First-principles data

[r2SCAN+U] Ba₃FeSn₂O₉ in No. 164: m(Fe) = 3.68 μ_B
[r²SCAN] NiRh₄ZnGa₂ in No. 123: m(Ni) = 1.14 μ_B, m(Rh) = 0.32 μ_B
[r2SCAN+U] Li4V2F9 in P-3c1: m(V) = 1.86 μ_B
[r²SCAN] YMnAl₂ in No. 63: m(Y) = -0.16 μ_B, m(Mn) = 3.60 μ_B, m(Al) = -0.06 μ_B
[r²SCAN] Gd3Al4CmO12 in Pm: magnetic moment per Cm site = -6.40 μ_B
[r²SCAN] Nb2CoNi3 in P63/mmc: m(Nb) = 0.23 μ_B, m(Co) = 1.59 μ_B, m(Ni) = 0.35 μ_B
[r²SCAN] La2TiRh4Sb3 in P-4m2: m(La) = 0.08 μ_B, m(Ti) = 0.72 μ_B
[r2SCAN+U] Mg₃₀NiCrO₃₂ in No. 123: m(Ni) = 1.69 μ_B, m(Cr) = 3.17 μ_B